Calculated properties

Task: estimate the optB88-vdW result for hexagonal Ge₃Hf₅N (space group P6₃/mcm).
Answer: DOS within ~0.4 eV of E_F 0.396 states/eV per atom

Q: What does BEEF-vdW give for trigonal CaGe₂Mn₂Sc (space group P-3m1) (spins up-up-down)?
A: The DOS within ~0.4 eV of E_F is 0.786 states/eV per atom, the DOS spin polarization near E_F is -19.12 %, the highest spin moment of any atom is 3.145 Bohr magnetons and the energy difference ΔE with respect to the FM-initialised solution is 21.29 meV per Mn atom.

Q: What does HSE06 hybrid DFT give for a nickel dopant on an iron site in hexagonal B₄FeNb (space group P6/mmm) (1 in 4)?
A: The DOS within ~0.4 eV of E_F is 0.208 states/eV per atom.

Task: estimate the HSE06 hybrid DFT result for a palladium dopant on a cobalt site (site 2 of 2) in orthorhombic dicobalt silicide (space group Pnma) (1 in 16).
Answer: DOS within ~0.4 eV of E_F 0.273 states/eV per atom, DOS spin polarization near E_F -12.67 %, net μ_spin per cell 14.56 Bohr magnetons and highest spin moment of any atom 1.566 Bohr magnetons

Q: What does GGA-PBEsol give for V substituting for Ir (site 2 of 2) in TaIr (space group Pmma) (16.7% V)?
A: The DOS within ~0.4 eV of E_F is 0.717 states/eV per atom.

Q: What does r2SCAN meta-GGA give for a neutral cobalt vacancy (11-fold site) in trigonal Al₃Co₂Cu₄Pt (space group P3m1) (30-atom cell)?
A: The DOS within ~0.4 eV of E_F is 0.456 states/eV per atom, the DOS spin polarization near E_F is -22.98 %, the net μ_spin per cell is 8.524 Bohr magnetons and the highest spin moment of any atom is 1.859 Bohr magnetons.

Q: What does HSE06 hybrid DFT give for a fluorine dopant on a nitrogen site in rhombohedral La₃NZn (space group R-3c) (1 in 6)?
A: The DOS within ~0.4 eV of E_F is 0.491 states/eV per atom.

Q: What does HISS give for rhombohedral CrS₂Sn (space group R-3m) (spins 120° spiral)?
A: The DOS within ~0.4 eV of E_F is 0.132 states/eV per atom, the highest spin moment of any atom is 2.766 Bohr magnetons and the energy relative to the ferromagnetically initialized state is -0.904 meV per Cr atom.

Q: What does r2SCAN meta-GGA give for tetragonal CuMn₂Rh₅ (space group I4/mmm) (at 12 GPa) (remark: not the ground state)?
A: The DOS within ~0.4 eV of E_F is 1.040 states/eV per atom, the DOS spin polarization near E_F is -0.73 % and the highest spin moment of any atom is 3.500 Bohr magnetons.

Task: estimate the BLYP result for monoclinic Au₃Cu₃Zn₅ (space group Cm).
Answer: DOS within ~0.4 eV of E_F 0.254 states/eV per atom

Task: estimate the HSE03 result for rhombohedral Ag₈In₃Sn (space group R3m).
Answer: DOS within ~0.4 eV of E_F 0.314 states/eV per atom

Task: estimate the vdW-DF-cx result for orthorhombic InMg₂SnSr (space group Fmm2).
Answer: DOS within ~0.4 eV of E_F 0.282 states/eV per atom

Q: What does GGA-PBEsol give for PtF3 (space group R-3c)?
A: The DOS within ~0.4 eV of E_F is 0.550 states/eV per atom.

Q: What does rVV10 give for a cadmium dopant on a bismuth site in tetragonal BiSbU (space group P4/nmm) (1 in 8) (remark: doubtful: the cells may be in different spin or electronic states, so their differences needn't come from the stated change)?
A: The DOS within ~0.4 eV of E_F is 1.644 states/eV per atom, the net μ_spin per cell is 0.038 Bohr magnetons and the highest spin moment of any atom is 2.029 Bohr magnetons.

Q: What does HSE06 hybrid DFT give for cubic zirconium (space group Fm-3m)?
A: The DOS within ~0.4 eV of E_F is 1.187 states/eV per atom.

Q: What does r2SCAN+SOC give for monoclinic Bi₃La₃SeTe₂Y₃ (space group Cm)?
A: The DOS within ~0.4 eV of E_F is 0.474 states/eV per atom.